rVV10 gives ordered Ti0.5Zr0.5Se2 [P-3m1, no. 164] a volume of the conventional unit cell of 145.3 Å³ and a number of atoms in the cell of 6.
r²SCAN predicts that Ta4W3Nb2 [P-3m1, no. 164] has a volume of the conventional unit cell (9 atoms) of 154.4 Å³.
SevenNet-l3i5 (machine-learned potential) gives AgTa3 [Pm-3n, no. 223] a volume of the conventional unit cell of 145.7 Å³, a number of atoms in the cell of 8 and a volume per atom of 18.21 Å³.
r²SCAN gives PdTa [P4/nmm, no. 129] a volume of the conventional unit cell (4 atoms) of 65.80 Å³.
r²SCAN+rVV10 gives AgSr2O2I [R-3m, no. 166] a volume of the conventional unit cell (hexagonal axes) of 439.7 Å³, a number of formula units Z of 3 and a volume per atom of 24.43 Å³.
HSE06 predicts that Al2BaTe4 [P4/nbm, no. 125] has a volume of the conventional unit cell (Z = 2) of 500.4 Å³.
GAM gives ZnSb2 [Pna21] a volume of the conventional unit cell (Z = 4) of 411.4 Å³ and a volume per atom of 34.28 Å³.
PBEsol predicts that Ga3Al5P4As4 [P1, no. 1] has a volume of the conventional unit cell of 276.5 Å³ and a number of formula units Z of 1.
PET-OMat-S (machine-learned potential) predicts that Nb2O5 [Pbam, no. 55] has a volume of the conventional unit cell of 257.8 Å³, a number of atoms in the cell of 14 and a volume per atom of 18.41 Å³.
r²SCAN predicts that CdSn4Se5 [I4/m] has a volume of the conventional unit cell (Z = 2) of 532.4 Å³ and a volume per atom of 26.62 Å³.
r²SCAN predicts that TiY2N2 [P4/nmm, no. 129] has a volume of the conventional unit cell of 155.6 Å³ and a number of formula units Z of 2.
r²SCAN predicts that In2Co3O8 [C2/m, no. 12] has a volume of the conventional unit cell (26 atoms) of 270.0 Å³.
r²SCAN gives BeZnSeTe [P3m1, no. 156] a volume of the conventional unit cell of 273.7 Å³ and a number of atoms in the cell of 12.
r²SCAN predicts that TiZnCu2Se4 [I-42m, no. 121] has a volume of the conventional unit cell (16 atoms) of 351.4 Å³ and a volume per atom of 21.96 Å³.
r²SCAN predicts that Al4RhNi3 [P4/mmm, no. 123] has a volume of the conventional unit cell of 97.04 Å³ and a number of atoms in the cell of 8.
r²SCAN predicts that Pt4NiCo3Fe4 [Imm2, no. 44] has a volume of the conventional unit cell (Z = 2) of 309.0 Å³ and a volume per atom of 12.88 Å³.
LDA predicts that Ge2Si3C3Sn2 [P3m1] has a volume of the conventional unit cell of 156.6 Å³ and a number of atoms in the cell of 10.
PBEsol gives SrCrO4 [I41/a] a volume of the conventional unit cell (24 atoms) of 326.6 Å³.
HSEsol predicts that ScSH [P-6m2, no. 187] has a volume of the conventional unit cell (3 atoms) of 36.11 Å³.
PBEsol gives NaAuRe2O8 [I-4] a volume of the conventional unit cell of 328.6 Å³ and a number of formula units Z of 2.
r²SCAN+rVV10 gives Cd6Hg26PbSe32 [P-43m, no. 215] a volume of the conventional unit cell (65 atoms) of 1900 Å³.
r²SCAN predicts that Rh3Co3Lu2B4 [P2/m, no. 10] has a volume of the conventional unit cell of 139.9 Å³, a number of atoms in the cell of 12 and a volume per atom of 11.66 Å³.
r²SCAN gives spinel In2ZnO4 [Fd-3m, no. 227] a volume of the conventional unit cell of 711.2 Å³ and a number of formula units Z of 8.
LDA gives Ag2BaS2 [P-3m1, no. 164] a volume of the conventional unit cell of 110.9 Å³, a number of atoms in the cell of 5 and a volume per atom of 22.18 Å³.
r²SCAN+U gives Ni2KO4 [P2_1/m, no. 11] a volume of the conventional unit cell of 174.6 Å³ and a number of atoms in the cell of 14.
EAM (force field) predicts that gamma-AlTi [P4/mmm, no. 123] has a volume of the conventional unit cell of 33.46 Å³, a number of formula units Z of 1 and a volume per atom of 16.73 Å³.
LAK predicts that ZnMg3O4 [P-6m2, no. 187] has a volume of the conventional unit cell of 89.66 Å³ and a number of formula units Z of 1.
GFN1-xTB (tight binding) predicts that ordered Sn0.5Ge0.5 [I2_12_12_1, no. 24] has a volume of the conventional unit cell (16 atoms) of 450.5 Å³.
r²SCAN+rVV10 gives CaRbSb [P-6m2, no. 187] a volume of the conventional unit cell (Z = 1) of 132.6 Å³ and a volume per atom of 44.21 Å³.
r²SCAN predicts that Ba6AgGa2 [Immm] has a volume of the conventional unit cell (36 atoms) of 1574 Å³ and a volume per atom of 43.71 Å³.
PBEsol gives α-Ga2O3 [R-3c, no. 167] a volume of the conventional unit cell (hexagonal axes) of 290.7 Å³, a number of atoms in the cell of 30 and a volume per atom of 9.689 Å³.
r²SCAN+rVV10 predicts that ScMgCsSe2S [Cmcm, no. 63] has a volume of the conventional unit cell (Z = 4) of 661.0 Å³.